Crystal; Space group; Method; Remark; Result
SnSi₂; P3m1, trigonal; CHGNet 0.3.0 (machine-learned potential); doubtful: it relaxed to a cell whose proportions differ from the given one's by over 8%; "conventional cell volume 299.7 Å³; number of formula units Z 4"
La₂Pd₂PAsO₂; P4mm, tetragonal; r²SCAN; -; "conventional cell volume 146.7 Å³; number of atoms in the cell 8"
ZnPd₂In; Fm-3m, cubic; DFT-LDA; -; conventional cell volume (Z = 4) 239.6 Å³
BaCdF₄; Cmc2₁, orthorhombic; PET-MAD-S 1.6 (machine-learned potential); -; conventional cell volume (24 atoms) 407.2 Å³
AlInGa₂As₃Sb; Amm2, orthorhombic; DFT-LDA; -; "conventional cell volume 404.6 Å³; number of formula units Z 2"
Sr2Bi3RuO12; C2/m; r²SCAN; -; "conventional cell volume 1115 Å³; number of formula units Z 4"
Ag2CuS2; P21/c; PET-OMAD-S (machine-learned potential); -; "conventional cell volume 173.0 Å³; number of formula units Z 2"
Co₂Ni₂CuAl₅; P2/m, monoclinic; GGA-PBEsol; -; "conventional cell volume 117.7 Å³; number of formula units Z 1"
ThCr2Si2-type BaZn₂P₂; -; r²SCAN; -; conventional cell volume (10 atoms) 212.7 Å³
Zr₂Mn₃P; P6₃/mmc, hexagonal; r²SCAN; -; conventional cell volume (12 atoms) 184.4 Å³
CuInSe2; P3m1; DFT-LDA; -; conventional cell volume (Z = 1) 93.42 Å³
SrO₂; Immm, orthorhombic; r²SCAN; -; "conventional cell volume 91.25 Å³; number of formula units Z 2; volume per atom 15.21 Å³"
2H-CuScO₂; -; CHGNet 0.3.0 (machine-learned potential); -; "conventional cell volume (Z = 2) 104.3 Å³; volume per atom 13.04 Å³"
Y3GaO; Pm-3m; HSE; -; "conventional cell volume 102.8 Å³; number of formula units Z 1; volume per atom 20.56 Å³"
Pt₇In; Fm-3m, cubic; PET-MAD-S 1.6 (machine-learned potential); -; "conventional cell volume 503.4 Å³; number of formula units Z 4"
RbHg₂; Imma, orthorhombic; r²SCAN; -; "conventional cell volume 416.8 Å³; number of atoms in the cell 12"
Ca₂ScMn₆Si₆; I4/mmm, tetragonal; r²SCAN; -; "conventional cell volume (30 atoms) 504.0 Å³; volume per atom 16.80 Å³"
Mn₃CoNi₄; P4/mmm, tetragonal; GGA-PBEsol; -; conventional cell volume (Z = 1) 83.92 Å³
CrFe₂Pd₈; C2/m, monoclinic; PET-OMat-S (machine-learned potential); not the ground state; "conventional cell volume 324.3 Å³; number of atoms in the cell 22"
Ca₂CuO₂Cl₂; I4/mmm, tetragonal; r2SCAN+U; -; "conventional cell volume 225.5 Å³; number of atoms in the cell 14"
BiMgF₆; P-31c, trigonal; r²SCAN; -; "conventional cell volume 223.2 Å³; number of formula units Z 2; volume per atom 13.95 Å³"
ordered Rb₀.₅Li₀.₅Sn; I4₁/acd, tetragonal; r2SCAN+rVV10; -; conventional cell volume (64 atoms) 2458 Å³
Sr₂PbO₄; I4/mmm, tetragonal; MACE-MPA-0+D3(BJ) (machine-learned potential); -; "conventional cell volume 228.9 Å³; number of atoms in the cell 14; volume per atom 16.35 Å³"
Mg₅HgS₆; P3m1, trigonal; PET-OMat-S (machine-learned potential); -; "conventional cell volume 284.6 Å³; number of formula units Z 1"
Au₂GaPb₂; Cmc2₁, orthorhombic; HSE; -; "conventional cell volume 516.7 Å³; number of atoms in the cell 20"
Sr₂Sc₂S₅; Cmcm, orthorhombic; r2SCAN+rVV10; -; "conventional cell volume 828.0 Å³; number of atoms in the cell 36"
PbAg₂Se₂; I4/mmm, tetragonal; MS0; -; "conventional cell volume 228.2 Å³; number of formula units Z 2; volume per atom 22.82 Å³"
Au₂In; P6₃/mmc, hexagonal; DFT-LDA; -; conventional cell volume (Z = 2) 109.3 Å³
CaSnSiO5; C2/c; r2SCAN+rVV10; -; conventional cell volume (Z = 4) 387.8 Å³
SrAl₂S₄; I422, tetragonal; optB88-vdW; -; "conventional cell volume 329.2 Å³; number of formula units Z 2; volume per atom 23.52 Å³"
Sc₃Pt₂In; P4/mmm, tetragonal; GGA-PBEsol; -; "conventional cell volume 113.2 Å³; number of formula units Z 1"
Sb6WO12; R-3; r²SCAN; doubtful: two programs disagree under PBEsol; "conventional cell volume (hexagonal axes) 943.5 Å³; number of formula units Z 3; volume per atom 16.55 Å³"